DFT results

Formula  Functional  Result
P-3m1 Cs2PtC2(10-10) on Fd-3m Si(100)  r2SCAN+rVV10 with HSE06 band edges  E$_{v}$(Cs$_{2}$PtC$_{2}$) - E$_{v}$(Si) -0.350 eV; E$_{c}$(Cs$_{2}$PtC$_{2}$) - E$_{c}$(Si) 0.0491 eV
hexagonal BaAgP (0001)/orthorhombic germanium selenide (100)  r2SCAN+rVV10 with HSE06 band edges  E$_{v}$(BaAgP) - E$_{v}$(GeSe) 1.18 eV; E$_{c}$(BaAgP) - E$_{c}$(GeSe) 0.587 eV
P63mc BeO(10-10) on Fm-3m LiI(100)  r2SCAN+rVV10 with HSE06 band edges  E$_{v}$(BeO) - E$_{v}$(LiI) -2.82 eV; E$_{c}$(BeO) - E$_{c}$(LiI) 1.81 eV
trigonal zirconium diselenide (0001)/cubic ceria (111)  r2SCAN+rVV10 with HSE06 band edges  E$_{v}$(ZrSe$_{2}$) - E$_{v}$(CeO$_{2}$) 0.826 eV; E$_{c}$(ZrSe$_{2}$) - E$_{c}$(CeO$_{2}$) -1.81 eV